DFT results

formula; symmetry; method; main EELS peak energy (TDDFT) [eV]
MgAl2S4; R-3m; time-dependent r2SCAN; 18.5
hexagonal LiAlO2; P63mc; time-dependent LDA; 24.0
tetragonal Re8RuAl2Si3; P4/mmm; time-dependent LDA; 25.7
W2Os5BeB2; P4/mbm; time-dependent r2SCAN; 28.7
tetragonal Zr2Os5IrB; I4mm; time-dependent LDA; 27.3
cubic URu3B; Pm-3m; time-dependent r2SCAN; 30.8
cubic MgS2; Pa-3; time-dependent LDA; 19.2